Calculated properties

r2SCAN+rVV10 gives Fm-3m ZrN(100) on P63mc MgTe(10-10) (remark: this method failed a lab check: work of separation) a separation work of 0.70 J/m2.

GGA-PBEsol gives Ba2RuAgC (P4/mmm) an elastic stiffness c44 of 9.83 GPa, an unscreened plasma energy averaged over polarisation directions of 3.883 eV, a free-carrier plasma energy in the ab plane of 1.917 eV, an unscreened plasma frequency along c of 6.155 eV, a ρ0λ averaged over transport directions of 17.57 10⁻¹⁶ Ω m² and a (ρλ)_ab of 55.65 10⁻¹⁶ Ω m².

r2SCAN meta-GGA gives D022 TaPt3 (I4/mmm) a lowest optical-branch frequency at the BZ center (negative for an imaginary mode) of 111.3 1/cm.

GGA-PBEsol gives K2Ag2ZrS4 (C222) a calculated band-gap energy of 1.82 eV.

r2SCAN+rVV10 predicts that the 237Np Mössbauer spectrum of Cs4Sc3NpSe8 (R-3m) has a δIS (Np, rel. to NpAl2) of 20 mm/s.

r2SCAN meta-GGA gives LiAcPt2Si2 (P-3m1) an ωp of 4.87 eV, a root-mean-square Fermi velocity of 6.98 ×10⁵ m/s, a ρ0λ product of 15.0 ×10⁻¹⁶ Ω m², an ωp,min of 4.39 eV, a maximum plasma energy ħω_p of 5.09 eV and a ρ0λ along the best axis of 14.0 ×10⁻¹⁶ Ω m².

r2SCAN meta-GGA gives calcium scandium oxide (CaSc2O4) (Pnma) a highest longitudinal-optic (LO) polar mode frequency of 716 1/cm.

r2SCAN shifted to the HSE06 gap predicts that Mg2InOsO6 (R3) has a calculated blueshift of the absorption onset from the bandgap of 0.22 eV, a photon energy hν at the 10 per micron onset of direct absorption of 2.94 eV, a linear absorption coefficient (direct transitions, 589 nm) of 0.00 per μm and a maximum theoretical PV efficiency for a 0.5-micrometer-thick absorber (direct absorption only) of 7.6 %.